Simulation summary

Compound & Symmetry & Method & Result \\
\hline
GeVO₄ & No. 109 & r2SCAN+U & basal-plane hole effective mass 6.3 m0; hole mass parallel to the c-axis 6.5 m0 \\
K4La3BiS8 & R-3m & r2SCAN+rVV10 & basal-plane hole effective mass 1.4 m0 \\
USe₂O₇ & No. 2 & r2SCAN+rVV10 & hole effective mass along a direction 2° from [11̄0] 1.4 m0; hole effective mass along a direction 21° from [110] 2.9 m0; mh* (7° from c*) 4.5 m0 \\
Rb₃LiCr₂O₈ & No. 164 & DFT (r2SCAN) & basal-plane hole effective mass 7.3 m0; hole mass parallel to the c-axis 4.8 m0 \\
C₁₂H₁₄FeN₂O₂S₂ & No. 2 & r2SCAN+rVV10 & hole effective mass at 6° from the b axis 6.2 m0; hole effective mass along a direction 30° from [101] 36 m0 \\
Ni₂V₃W(PO₄)₆ & No. 1 & r2SCAN+U & hole effective mass at 4 degrees from the crystallographic c direction 9.7 m0; hole effective mass along a direction 25° from [111̄] 27 m0 \\
Sr₃IO₆ & No. 148 & DFT (r2SCAN) & basal-plane hole effective mass 3.0 m0; hole mass parallel to the c-axis 3.1 m0 \\
C₉H₁₈Cl₂N₆OS & No. 2 & r2SCAN+rVV10 & effective mass of holes in the [111̄] direction 1.5 m0; hole effective mass along a direction 4° from [11̄1̄] 28 m0 \\